First-principles data

B11 TiAu (P4/nmm)
functional: MACE-MPA-0 (a learned potential that was trained on PBE), at its own relaxed structure and not DFT's
unit-cell volume: 67.36 Å³
number of formula units Z: 2
volume per atom: 16.84 Å³

orthorhombic Ag2AuNi5 (Fmm2)
functional: r²SCAN
remark: doubtful
unit-cell volume: 421.2 Å³
number of formula units Z: 4

monoclinic AlGaIn2N4 (Cm)
functional: GGA-PBE
unit-cell volume (16 atoms): 215.1 Å³
volume per atom: 13.44 Å³

orthorhombic Fe5PtPd2 (Cmmm)
functional: PET-OMat-S (machine-learned potential)
unit-cell volume (Z = 2): 214.5 Å³

rhombohedral RuZrRhScTe2 (R3m)
functional: r²SCAN
unit-cell volume (hexagonal axes, Z = 6): 744.8 Å³
volume per atom: 20.69 Å³

A15 V3As (Pm-3n)
functional: GGA-PBE
unit-cell volume (8 atoms): 106.0 Å³

cubic Ru3W (Pm-3m)
functional: rev-vdW-DF2
unit-cell volume: 56.29 Å³
number of atoms in the cell: 4

rhombohedral arsenic (As) (R-3m)
functional: SevenNet-0+D3(BJ) (machine-learned potential)
unit-cell volume (hexagonal axes, 24 atoms): 709.8 Å³

monoclinic VY2Te5 (C2/m)
functional: r2SCAN+rVV10
unit-cell volume: 519.7 Å³
number of formula units Z: 2
volume per atom: 32.48 Å³

tetragonal La2SeO (P4/mmm)
functional: DFT-LDA
unit-cell volume: 88.81 Å³
number of formula units Z: 1

B1 manganese(II) oxide
functional: r²SCAN
unit-cell volume: 86.00 Å³
number of atoms in the cell: 8
volume per atom: 10.75 Å³

orthorhombic PdAuTa2 (Pmmm)
functional: WC
unit-cell volume: 65.69 Å³
number of atoms in the cell: 4

orthorhombic Cd4Mn3Sc2 (Fmmm)
functional: HSE
unit-cell volume: 744.4 Å³
number of atoms in the cell: 36

orthorhombic Sn2HfSr3O9 (Cmmm)
functional: GGA-PBEsol
unit-cell volume: 405.8 Å³
number of formula units Z: 2
volume per atom: 13.53 Å³

cubic BiScSr2O6 (Fm-3m)
functional: DFT-LDA
unit-cell volume (Z = 4): 539.7 Å³

rhombohedral AlAu2O2 (R-3m)
functional: r²SCAN
unit-cell volume (hexagonal axes): 187.9 Å³
number of atoms in the cell: 15

tetragonal BeLi2Si3 (I-42d)
functional: r²SCAN
unit-cell volume (Z = 4): 356.6 Å³
volume per atom: 14.86 Å³

rhombohedral tellurium trioxide (TeO3) (R-3c)
functional: GGA-PBEsol
unit-cell volume (hexagonal axes): 280.3 Å³
number of formula units Z: 6

tetragonal AgCaO2 (P4/mmm)
functional: r²SCAN
unit-cell volume: 52.12 Å³
number of formula units Z: 1

trigonal BiAsTe2 (P3m1)
functional: PBE+D3(BJ)
unit-cell volume (12 atoms): 355.1 Å³

brownmillerite dicalcium ferrite
functional: optB86b-vdW
unit-cell volume: 441.4 Å³
number of atoms in the cell: 36

rock-salt ScSb (Fm-3m)
functional: GGA-PBEsol
unit-cell volume: 196.0 Å³
number of formula units Z: 4

KAuH2 (R-3m)
functional: r²SCAN
unit-cell volume (hexagonal axes, Z = 3): 258.5 Å³

monoclinic germanium phosphide
functional: r2SCAN+rVV10
unit-cell volume (Z = 12): 513.1 Å³
volume per atom: 21.38 Å³

Zn3SSe2 (Cmc21)
functional: SOGGA11
unit-cell volume (Z = 4): 550.7 Å³
volume per atom: 22.95 Å³

trigonal Li3Te2 (P-3m1)
functional: GGA-PBEsol
unit-cell volume: 112.7 Å³
number of atoms in the cell: 5
volume per atom: 22.54 Å³

Ba2SrTi3O9 (P4mm)
functional: GGA-PBEsol
unit-cell volume (15 atoms): 186.4 Å³
volume per atom: 12.43 Å³

orthorhombic platinum monoboride (PtB) (Cmcm)
functional: r²SCAN
unit-cell volume: 86.51 Å³
number of atoms in the cell: 8
volume per atom: 10.81 Å³

monoclinic Hf4Cd5Mg3O16 (C2)
functional: r2SCAN+rVV10
unit-cell volume: 732.5 Å³
number of formula units Z: 2

tetragonal Cu2Ni5Co (I4/mmm)
functional: r²SCAN
unit-cell volume (Z = 2): 172.6 Å³

trigonal Ga3InSb2 (P-3m1)
functional: HSE
unit-cell volume: 141.9 Å³
number of formula units Z: 1

trigonal InAg6Sr2 (P-3m1)
functional: revTPSS
unit-cell volume (9 atoms): 202.0 Å³